Simulation summary

crystal  space group  functional  remark  result
As4Nb2Si4TaW  I4mm, no. 107  HSE  -  volume of the conventional unit cell (Z = 2) 377.0 Å³
AgBSSe  Cc, no. 9  vdW-DF3-opt1  -  volume of the conventional unit cell (16 atoms) 314.2 Å³; volume per atom 19.64 Å³
CdTl4P4S  R3m  PBE0  -  conventional cell volume (hexagonal axes, Z = 3) 807.2 Å³
B4NiRh4Y2  Fmmm, no. 69  r²SCAN  -  unit-cell volume 570.2 Å³; number of formula units Z 4
HfO8Zr3  Pm-3m, no. 221  AM05  -  cell volume V 129.2 Å³; number of formula units Z 1; volume per atom 10.77 Å³
rock salt HgS  Fm-3m, no. 225  DFT-LDA  -  unit cell volume (Z = 4) 160.5 Å³
Ru2P3N  Pm  GGA-PBEsol  -  volume of the conventional unit cell 77.27 Å³; number of formula units Z 1; volume per atom 12.88 Å³
anti-Th3P4-type La4Sb3  -  r2SCAN+rVV10  -  cell volume V (28 atoms) 906.6 Å³
SSe3Zn4  Pm, no. 6  GGA-PBEsol  doubtful: it relaxed to a cell whose proportions differ from the given one's by over 8%  volume of the conventional unit cell 172.1 Å³; number of formula units Z 1
HfZrTa2Ge2  I4mm  r²SCAN  -  cell volume V 221.1 Å³; number of formula units Z 2
AlCuTi2  Pmmm, no. 47  GGA-PBE  -  conventional cell volume 61.11 Å³; number of formula units Z 1
CsAlO2  Fd-3m  PET-OMat-S (machine-learned potential)  -  unit cell volume 552.6 Å³; number of atoms in the cell 32
IrNiO6Sr2  I4/m, no. 87  r²SCAN  -  volume of the unit cell (20 atoms) 241.4 Å³
B3GaN4  Imm2, no. 44  r2SCAN+D3(BJ)  -  volume of the conventional unit cell (16 atoms) 166.8 Å³
AlLiS4Si  I-4, no. 82  r²SCAN  -  cell volume V (14 atoms) 290.6 Å³
Cd2Rb2SrTe4  C2/m, no. 12  r2SCAN+rVV10  -  volume of the unit cell 668.5 Å³; number of atoms in the cell 18; volume per atom 37.14 Å³